hexagonal tungsten diselenide (0001) grown on rhombohedral copper indium oxide (11-20); r2SCAN+rVV10; work of separation: 0.53 J/m²; shortest distance across: 2.81 Å; interface dipole: -0.21 eV
bcc radium(100) grown on cubic aluminum arsenide (110); r2SCAN+rVV10 (remark: this method failed a lab check: work of separation); work of separation: 1.01 J/m²
cubic hafnium oxide (111) grown on cubic gallium nitride (110); r2SCAN+rVV10; work of separation: 2.12 J/m²; shortest distance across: 1.87 Å; interface dipole: -0.00999 eV
Imm2 SrSi6N8(010) on P21 HfZrO4(001) [ferroelectric hafnia (100)]; r2SCAN+rVV10; work of separation: 2.47 J/m²; shortest distance across: 1.66 Å; interface dipole: 1.22 eV
tetragonal tungsten disilicide (101) grown on Td-WTe2(001); r2SCAN+rVV10; work of separation: 0.42 J/m²; shortest distance across: 2.57 Å; contact potential: 0.55 eV
hexagonal niobium diselenide (0001) grown on trigonal Ge2As2Te5(0001); r2SCAN+rVV10 (remark: this method failed a lab check: work of separation); work of separation: 0.369 J/m²
boron phosphide (110) (zinc blende type) covered by cobalt aluminide (110); r2SCAN+rVV10 (remark: this method failed its lab check); work of separation: 2.75 J/m²; work of adhesion (at most twice the metal's surface energy): 2.75 J/m²; contact angle: 88 degrees
WC-type zirconium monotelluride (10-11) grown on cubic cobalt disilicide (110), lattice match 3; r2SCAN+rVV10; work of separation: 2.82 J/m²; shortest distance across: 2.60 Å; contact potential: -1.71 eV
monoclinic hafnium triselenide (001) grown on cubic gallium nitride (110); r2SCAN+rVV10; work of separation: 0.38 J/m²; shortest distance across: 2.98 Å; interface dipole: -0.71 eV
tetragonal SrCu2O2(100) grown on rhombohedral molybdenum disulfide (0001); r2SCAN+rVV10; work of separation: 0.68 J/m²; shortest distance across: 2.20 Å; interface dipole: -0.71 eV
cubic MgAu(100) grown on orthorhombic AlGaN2(010) [wurtzite (10-10)]; r2SCAN+rVV10 (remark: this method failed a lab check: work of separation); work of separation: 1.94 J/m²
cubic gallium arsenide (100) grown on monoclinic alumina(100); r2SCAN+rVV10; work of separation: 0.507 J/m²; shortest distance across: 2.12 Å; interface dipole: 0.988 eV
CrB-type nickel monoboride (010) grown on tetragonal manganese dioxide (100); r2SCAN+rVV10 (remark: this method failed a lab check: work of separation); work of separation: 1.62 J/m²
tetragonal tungsten disilicide (001) grown on rock-salt lithium fluoride (100); r2SCAN+rVV10 (remark: this method failed a lab check: work of separation); work of separation: 0.369 J/m²
Zr-terminated calcium zirconate (010) (orthorhombic perovskite type) covered by titanium nitride (001); r2SCAN+rVV10 (remark: this method failed a lab check: a work of adhesion's change between two substrates); work of separation: 2.06 J/m²; work of adhesion (at most twice the metal's surface energy): 2.06 J/m²
orthorhombic V3B4(001) grown on defect chalcopyrite zinc aluminum selenide (100); r2SCAN+rVV10 (remark: this method failed a lab check: work of separation); work of separation: 1.59 J/m²
I41/a CaMoO4(001) on R-3m Bi2GeTe4(0001); r2SCAN+rVV10; work of separation: 0.27 J/m²; shortest distance across: 3.18 Å; interface dipole: 0.26 eV
hexagonal Ba4Ta2O9(0001) grown on tetragonal copper aluminum disulfide (101); r2SCAN+rVV10; work of separation: 0.665 J/m²; shortest distance across: 1.88 Å; interface dipole: -2.34 eV
P-31m PbSb2O6(10-11) on Cmcm Ta3N5(001); r2SCAN+rVV10; work of separation: 2.09 J/m²; shortest distance across: 2.01 Å; interface dipole: 0.668 eV
P63/mmc Al5C3N(0001) on Pnna BiTaO4(010); r2SCAN+rVV10; work of separation: 0.626 J/m²; shortest distance across: 1.91 Å; interface dipole: 0.614 eV
bcc lithium(110) grown on cubic yttrium monoselenide (100); r2SCAN+rVV10; work of separation: 0.818 J/m²; shortest distance across: 2.70 Å; contact potential: 0.495 eV
cubic gadolinium oxide (110) grown on sulvanite-type copper tantalum telluride (110); r2SCAN+rVV10; work of separation: 0.84 J/m²; shortest distance across: 1.91 Å; interface dipole: -1.17 eV
marcasite-type copper diselenide (101) grown on orthorhombic MgTe2O5(110); r2SCAN+rVV10 (remark: this method failed a lab check: work of separation); work of separation: 0.374 J/m²
hexagonal niobium nitride (10-10) grown on rhombohedral indium monoselenide (0001); r2SCAN+rVV10 (remark: this method failed a lab check: work of separation); work of separation: 0.31 J/m²
tetragonal copper dialuminide (110) grown on cubic aluminum arsenide (110); r2SCAN+rVV10 (remark: this method failed a lab check: work of separation); work of separation: 1.08 J/m²
I4/mcm TiSb2(110) on I41/amd ZrSiO4(110); r2SCAN+rVV10 (remark: this method failed a lab check: work of separation); work of separation: 1.54 J/m²
yttrium oxyfluoride (0001) (rhombohedral oxyfluoride type) covered by lanthanum(001); r2SCAN+rVV10 (remark: this method failed a lab check: a work of adhesion's change between two substrates); work of separation: 0.64 J/m²; work of adhesion (at most twice the metal's surface energy): 0.64 J/m²; contact angle: 104 degrees
hexagonal tungsten carbide (11-20) grown on monoclinic niobium pentoxide (100); r2SCAN+rVV10 (remark: this method failed a lab check: work of separation); work of separation: 2.33 J/m²
bilayer PtO2; r2SCAN+rVV10; work of separation: 0.422 J/m²; shear stiffness: 48.3 GPa/nm; gap between the layers' outermost nuclei: 2.28 Å
Fm-3m ThP(100) on C2/m Ni3Sn4(001), fit 2; r2SCAN+rVV10; work of separation: 1.90 J/m²; shortest distance across: 2.31 Å; contact potential: -1.55 eV
tetragonal CoPt(100) grown on cubic lead telluride (110), lattice match 2; r2SCAN+rVV10 (remark: this method failed a lab check: work of separation); work of separation: 2.00 J/m²
rhombohedral RbErO2(10-14) grown on wolframite indium niobate (110); r2SCAN+rVV10; work of separation: 1.27 J/m²; shortest distance across: 2.06 Å; interface dipole: -2.10 eV